DFT results

Calculations on rhombohedral Sc2GeC [R3m] with r²SCAN yield a volume of the conventional unit cell (hexagonal axes) of 199.8 Å³ and a number of atoms in the cell of 12. Calculations on orthorhombic potassium ytterbium fluoride KYbF3 [Pnma] with GGA-PBE yield a volume of the conventional unit cell of 366.6 Å³ and a number of formula units Z of 4. With SevenNet-0 (machine-learned potential), we obtain for monoclinic SiSn [Cm] a volume of the conventional unit cell of 655.1 Å³, a number of formula units Z of 12 and a volume per atom of 27.30 Å³. Calculations on rhombohedral DySbTe3 [R3m] with r2SCAN+rVV10 yield a volume of the conventional unit cell (hexagonal axes) of 498.4 Å³ and a number of atoms in the cell of 15.